TiPd5Ag2 (space group I4/mmm); DFT (r2SCAN); elastic stiffness C11: 217 GPa; elastic stiffness C12: 126 GPa; elastic stiffness C13: 138 GPa; elastic stiffness C33: 201 GPa; elastic stiffness C44: 81.1 GPa; elastic stiffness C66: 76.9 GPa